Simulation summary

According to r2SCAN meta-GGA, Ta15MnC16 in Im-3m has a volume of the unit cell of 707.2 Å³ and a number of atoms in the cell of 64.
At the SevenNet-l3i5 (machine-learned potential) level, Cu5Co3 in P-6m2 shows a volume of the unit cell of 99.14 Å³, a number of formula units Z of 1 and a volume per atom of 12.39 Å³.
According to r2SCAN meta-GGA, NiAs-type PtSb in P63/mmc has a volume of the unit cell of 83.65 Å³ and a number of formula units Z of 2.
According to HISS, Ga3AlPBi3 in Amm2 has a volume of the unit cell of 452.1 Å³ and a number of atoms in the cell of 16.
According to PET-OMAD-S (machine-learned potential), YSc2N3 in P-3m1 has a volume of the unit cell (12 atoms) of 146.0 Å³.
According to GGA-PBEsol, YNb6Sn6 in P6/mmm has a volume of the unit cell (13 atoms) of 273.1 Å³.
According to AM05, Sr4Ga6O12S in I-43m has a volume of the unit cell (Z = 2) of 866.2 Å³.
At the r2SCAN+rVV10 level, SnGeSi4 in P3m1 shows a volume of the unit cell (Z = 1) of 135.6 Å³.
According to HSE06 hybrid DFT, ordered TiIn0.5Ga0.5 in P4/mmm has a volume of the unit cell of 68.51 Å³, a number of atoms in the cell of 4 and a volume per atom of 17.13 Å³.
At the MACE-MPA-0 (machine-learned potential) level, GeSiO4 in C222_1 shows a volume of the unit cell of 376.2 Å³ and a number of formula units Z of 4.
At the r2SCAN meta-GGA level, CoWN2 in P6_3/mmc shows a volume of the unit cell of 77.20 Å³ and a number of formula units Z of 2.
According to EAM (force field), TaMo2 in Fd-3m has a volume of the unit cell of 414.4 Å³ and a number of formula units Z of 8.
According to r2SCAN+rVV10, AcPtBi in F-43m has a volume of the unit cell (Z = 4) of 356.0 Å³.
At the rVV10 level, GaBrI2 in Cm shows a volume of the unit cell (8 atoms) of 297.9 Å³ and a volume per atom of 37.24 Å³.
At the r2SCAN meta-GGA level, SrPdAu4 in Amm2 shows a volume of the unit cell (Z = 2) of 248.3 Å³.
At the GGA-PBE level, Th2Cu in I4/mcm shows a volume of the unit cell of 307.7 Å³, a number of formula units Z of 4 and a volume per atom of 25.64 Å³.